First-principles data

CuGa₃As₂Te₂ in P4̄m2, carbon substitutional on arsenic (C_{As}), growth conditions giving the lowest defect formation energy by r²SCAN+rVV10 with HSE06 band edges => formation energy in the 0 charge state with the Fermi level at the valence band maximum 2.20 eV, formation energy in the -1 charge state with the Fermi level at the valence band maximum 2.23 eV
LiLa2NbO6 in P21/c, no spin by r²SCAN+U => calculated smallest direct gap 4.04 eV
CaNiPdGeSi in P4/nmm, 1 + 1 superlattice by MACE-MPA-0 (machine-learned potential) => single-crystal elastic constant C44 41.08 GPa, maximum zone-centre vibrational frequency of the computational cell 323.5 cm-1, VRH Poisson's ratio 0.326, longitudinal wave speed c_L in a polycrystal 4.807 km s⁻¹, speed of sound (shear waves, polycrystal) 2.442 km s⁻¹, Debye temperature derived from elastic moduli 316.4 K
monoclinic Cr₃Se₄ by r²SCAN => μ_0M 0.83 T, spin polarisation at the Fermi level 100 %
Hf₂ZrMn in Cmcm by r²SCAN => size of the spin moment per manganese atom with spin-orbit interaction included 3.43 Bohr magnetons
BiTe in P-3m1 by r²SCAN+rVV10 => imaginary part of the dielectric constant due to interband transitions at 0.5 eV 19, imaginary part of the dielectric constant due to interband transitions at 0.75 eV 17, imaginary part of the dielectric constant due to interband transitions at 1 eV 20, imaginary part of the dielectric constant due to interband transitions at 1.25 eV 24, imaginary part of the dielectric constant due to interband transitions at 1.5 eV 31, imaginary part of the dielectric constant due to interband transitions at 2 eV 54
SrNi₂Rh in R3̄m by r²SCAN => DOS at the Fermi level 1.57 per eV per atom
Cs3ScU2Se6 in C2/m by r²SCAN+rVV10 => magnetic moment on the scandium atom 0.10 Bohr magnetons, magnetic moment on the uranium atom 2.64 Bohr magnetons
NiIr in C2/m by r²SCAN => mean Bader effective charge Q_B of Ni 0.29 e, mean Bader effective charge Q_B of Ir -0.29 e
(100) CsSrSb surface in Pnma by r²SCAN+rVV10 (remark: edges about 0.3 eV deeper on a face of like energy) => surface ionisation potential from a semi-local functional 2.52 eV, surface χ (semilocal DFT) 0.66 eV
Y₂Mg₃Zn₂ in C2/m by r²SCAN => modulus of rigidity (G) 17.4 GPa, E 46.7 GPa, Poisson ratio (ν) 0.34, density 3.92 g cm⁻³, modulus of hydrostatic compression 47.4 GPa, elastic anisotropy (universal index) 6.8
MnCo₂CuN in P4/mmm by r²SCAN + SOC => orbital moment of Cu for c-axis magnetisation 0.009 Bohr magnetons, orbital moment of N for c-axis magnetisation 0.003 Bohr magnetons, orbital magnetic moment of cobalt with spins along the a axis 0.070 Bohr magnetons
Sr₃LaCr₂Mo₂O₁₂ in Pm by HSE06 => calculated E_g 0.67 eV
BaBiRuO6 in P312 by r²SCAN and HSE06 => frequency of the strongest IR mode 428 cm-1, intensity of the strongest IR band 3716 km/mol, total infrared intensity 7708 km/mol, maximum polar-mode LO frequency ω_LO 648 cm-1
C₁₄H₆Ag₂N₂NiO₁₀ in P1̄ by r²SCAN+rVV10 => avg. Bader vol. (Ag) 21.7 Å³, avg. Bader vol. (Ni) 8.8 Å³, avg. Bader vol. (C) 8.4 Å³, avg. Bader vol. (O) 14.3 Å³, avg. Bader vol. (N) 8.5 Å³, avg. Bader vol. (H) 5.6 Å³
Cd₂MnPuO₆ in R3̄ by r²SCAN+U => calculated E_g 0.75 eV